Calculated properties

With r2SCAN, we obtain for the Ta-Cr-Al compound Ta2Cr3Al (space group R-3m) a plasma frequency of 4.26 eV, a rms Fermi velocity of 4.15 ×10⁵ m/s, a resistivity times mean free path of 11.7 ×10⁻¹⁶ Ω m², a lowest plasma frequency of 3.83 eV, a highest plasma frequency of 4.45 eV and a resistivity times mean free path along best axis of 10.5 ×10⁻¹⁶ Ω m².
Calculations on La2Ni4ZnAl3 (space group P-4m2) with MVS yield a density of states within about 0.2 eV of the Fermi level of 0.794 states/eV per atom.
Experimentally, GaPO4 (P3121) has a density of 3570 kg/m³. With r2SCAN, we obtain for GaPO4 (gallium orthophosphate) (space group I-4) a shear modulus of 20.1 GPa, a Young's modulus of 48.0 GPa, a Poisson ratio of 0.20, a density of 3.07 g/cm³, a hydrostatic bulk modulus of 24.8 GPa and a universal anisotropy index of 0.88.
With r²SCAN+U, we obtain for sodium vanadium oxide (NaV4O8) (space group Cm) a hole mass (along b) of 4.2 m_e and a hole mass (at 10° from a) of 11 m_e.
With r²SCAN+rVV10 with HSE06 band edges, we obtain for a hexagonal YCu5(10-10) contact on cubic BaO(100) (remark: this method failed a lab check: a barrier's change between two metals on one substrate) an electron barrier of 1.00 eV and a hole barrier of 2.23 eV.
With r2SCAN, we obtain for rubidium protactinium neptunium oxide (RbPaNpO6) (space group Imma) a mean Bader basin volume (Rb) of 33.3 Å³, a mean Bader basin volume (Pa) of 15.9 Å³, a mean Bader basin volume (Np) of 14.1 Å³ and a mean Bader basin volume (O) of 17.9 Å³.
Calculations on cesium thallium neptunium bromide (CsTl2NpBr8) (space group P2/m) with r²SCAN+U yield a site moments (Tl) of -0.11 μB and a site moments (Np) of 2.97 μB.
Calculations on Ca4GeP4 (space group P42/nmc) with r2SCAN yield a bulk over shear modulus of 1.70, a longitudinal sound speed of 6.09 km/s, a transverse sound speed of 3.49 km/s, a mean sound speed of 3.88 km/s, a Debye temperature of 402 K and a minimum lattice thermal conductivity of 0.88 W/(m K).
Calculations on La substituting for Sr (La(Sr)) in strontium hafnium oxide (Sr2Hf3O8) (space group C2/m) with r²SCAN with HSE06 band edges (remark: further charges may be stable) yield an emission width at 300 K (hole capture at charge 0) of 0.63 eV.
Calculations on LaRh3SnB (space group Cmcm) with r2SCAN yield a field gradient Vzz (B) of 0.63 ×10²¹ V/m², a field gradient's asymmetry (B) of 0.06, a quadrupole coupling size (B) of 0.619 MHz and a highest NQR line (B) of 0.310 MHz.
With HSE06, we obtain for a P vacancy defect (Vac(P)) in Ba3Si4P6 (space group P21/m) (site 4f at 0.29 0.0 0.18) a transition level above valence band (+1/0) of 1.08 eV and a transition level below conduction band (+1/0) of 0.00 eV.
With r2SCAN, we obtain for the Sr-Pd-Ga-Sn compound Sr2Pd4GaSn3 (space group P-4m2) an elastic constant (C11) of 118 GPa, an elastic constant (C12) of 47.0 GPa, an elastic constant (C13) of 75.9 GPa, an elastic constant (C33) of 106 GPa and an elastic constant (C66) of 15.1 GPa.